DFT results

Compound, Space group, Theory, Maximum local spin moment [μ_B]
AuFeIBr₃, "P1, No. 1", r2SCAN+D3(BJ), 3.740